First-principles data

DFT (r2SCAN) run on Sc2Ni5GaB2 in P4/mbm finished: 400–700 nm absorption cross section per volume of a sphere in water in the small-particle limit = 16 μm²/μm³, 700–1350 nm absorption cross section per volume of a sphere in water in the small-particle limit = 7.7 μm²/μm³
r²SCAN+rVV10 run on NpPo in R-3m, No. 166 finished: 400–700 nm absorption cross section per volume of a sphere in water in the small-particle limit = 19 μm²/μm³, 700–1350 nm absorption cross section per volume of a sphere in water in the small-particle limit = 10 μm²/μm³
DFT (r2SCAN) run on Ba2Ag2Al3 in C2/m, No. 12 finished: 400–700 nm absorption cross section per volume of a sphere in water in the small-particle limit = 26 μm²/μm³, 700–1350 nm absorption cross section per volume of a sphere in water in the small-particle limit = 5.7 μm²/μm³
DFT (r2SCAN) run on TiNbAlC in P-6m2, No. 187 finished: 400–700 nm absorption cross section per volume of a sphere in water in the small-particle limit = 12 μm²/μm³, 700–1350 nm absorption cross section per volume of a sphere in water in the small-particle limit = 5.4 μm²/μm³